Simulation summary

With optPBE-vdW, we obtain for IrSi(100) surface (P2_1/c, #14) (16.8 Å thick film) a surface energy of 1.7 J/m².
With DFT (r2SCAN), we obtain for K3SeO4F (I4/mcm, #140) a nearest neighbours (Se–O) of 1.65 Å and a nearest neighbours (K–F) of 2.65 Å.
Calculations on S replacing P in BeP2 (C2/c, #15) (8f position, fractional coordinates 0.17, 0.06, 0.92, synthesis conditions most favouring the defect) with r2SCAN with HSE06 band edges yield a formation energy with Fermi level at valence band top (charge +1) of 1.02 eV, a formation energy with Fermi level at valence band top (charge 0) of 1.97 eV and a formation energy with Fermi level at valence band top (charge -1) of 3.65 eV.
Calculations on Eu on Sr's site in Sr2ScGaO5 (Ima2) with r2SCAN with HSE06 band edges yield a zero phonon line (hole capture at charge 0) of 2.54 eV, a relaxation energy (hole capture at charge 0) of 0.84 eV, a mean phonon energy (hole capture at charge 0) of 48 meV, a lower bound on the Huang Rhys factor (hole capture at charge 0) of 17.4, a classical barrier to nonradiative capture (hole capture at charge 0) of 0.86 eV and an emission peak if radiative (hole capture at charge 0) of 1.70 eV.
Calculations on SnScTlCl6 (P312, #149) with r2SCAN+rVV10 yield an energy above hull of 43 meV/atom, a cohesive energy of 3.76 eV/atom, a density of 3.52 g/cm³ and a formation energy with spin-orbit coupling of -1.742 eV/atom.
Calculations on C19H15NO2 (P-1, #2) with r2SCAN+rVV10 yield an energy above hull of 185 meV/atom, a cohesive energy of 5.29 eV/atom and a density of 1.40 g/cm³.
With DFT (r2SCAN), we obtain for MgTi4Se8 (C2/m) a shear modulus of 29.4 GPa, a Young's modulus of 72.6 GPa, a Poisson ratio of 0.23, a density of 4.87 g/cm³, a hydrostatic bulk modulus of 43.1 GPa and a universal anisotropy index of 0.91.
Calculations on PdAg2F8 (P2_1/c, #14) with DFT (r2SCAN) yield a nearest neighbours (Pd–F) of 1.92 Å and a nearest neighbours (Ag–F) of 2.02 Å.